DFT results

| formula | space group | theory | result |
|---|---|---|---|
| tetragonal La-Ga-Bi compound La8GaBi5 | I-4 | r²SCAN+rVV10 | cell volume (28 atoms) 938.6 Å³ |
| BaCd2As2 | C2/m | PET-OMAD-S (machine-learned potential) | unit-cell volume (10 atoms) 267.6 Å³; volume per atom 26.76 Å³ |
| cubic Pd-Ag-Zn-Al compound PdAgZnAl | P-43m | r2SCAN meta-GGA | cell volume (Z = 4) 238.4 Å³ |
| rhombohedral La4AsP3 | R-3m | r²SCANh | unit cell volume (hexagonal axes) 681.6 Å³; number of formula units Z 3 |
| monoclinic RuNF2 | P2/m | r²SCAN+rVV10 | cell volume 191.7 Å³; number of formula units Z 4 |
| orthorhombic Hf2CuN (hafnium copper nitride) | Cmcm | DFT (PBEsol) | conventional cell volume (Z = 4) 225.8 Å³; volume per atom 14.11 Å³ |
| MgTiN2 | R-3m | r²SCAN+rVV10 | volume of the conventional unit cell (hexagonal axes, 12 atoms) 116.6 Å³ |
| orthorhombic ScZnGe (scandium zinc germanide) | Pnma | DFT (PBE) | unit cell volume 212.2 Å³; number of atoms in the cell 12 |
| trigonal Hf-Ir-Sn compound Hf2Ir2Sn | P-3m1 | DFT (PBE) | unit cell volume 101.6 Å³; number of formula units Z 1; volume per atom 20.33 Å³ |
| AlSH | P-6m2 | DFT (PBEsol) | unit cell volume 32.93 Å³; number of formula units Z 1 |
| rhombohedral FeNiTi2O6 (iron nickel titanium oxide) | R3 | DFT (PBEsol) | cell volume (hexagonal axes) 299.8 Å³; number of atoms in the cell 30 |
| tetragonal LaAlGe (lanthanum aluminum germanide) | I4_1md | r2SCAN meta-GGA | unit cell volume 282.8 Å³; number of formula units Z 4; volume per atom 23.57 Å³ |
| TiNb2TaC4 | P2/m | r2SCAN meta-GGA | cell volume V (Z = 1) 87.76 Å³; volume per atom 10.97 Å³ |
| Hf3ZrS8 | R-3m | rev-vdW-DF2 | volume of the unit cell (hexagonal axes) 816.1 Å³; number of atoms in the cell 36 |
| Nb3IrPd2 | P4/mmm | DFT (PBEsol) | cell volume (Z = 1) 94.18 Å³ |
| C14 Laves phase YTc2 | - | r2SCAN meta-GGA | volume of the conventional unit cell (12 atoms) 220.0 Å³ |